Computed values

1. Nb-Co compound Nb2Co7 [C2/m], (001) surface, 17.5 Å film: PBEsol+DMFT electronic specific-heat coefficient γ 72.585 mJ/(mol K²)
2. titanium aluminum antimonide Ti4AlSb [C2/m]: PBEsol+DMFT electronic specific-heat coefficient γ 15.270 mJ/(mol K²)
3. scandium iron telluride Sc4FeTe [C2/c], (001) surface, 5.1 Å film: PBEsol+DMFT electronic specific-heat coefficient γ 13.962 mJ/(mol K²)
4. barium ruthenium oxide BaRu2O6 [Pbam]: PBEsol+DMFT electronic specific-heat coefficient γ 19.404 mJ/(mol K²)
5. Zr-Ru-In compound Zr2RuIn [P4/mmm]: PBEsol+DMFT electronic specific-heat coefficient γ 8.384 mJ/(mol K²)
6. TiW3S4Se4 [P3m1]: PBEsol+DMFT electronic specific-heat coefficient γ 2.16 mJ/(mol K²)
7. Pt2Mo-type MoNi2: PBEsol+DMFT electronic specific-heat coefficient γ 6.117 mJ/(mol K²)
8. Y2TiPd6 [P6/mmm], on the lattice of Y2TiCu6: PBEsol+DMFT electronic specific-heat coefficient γ 20.601 mJ/(mol K²)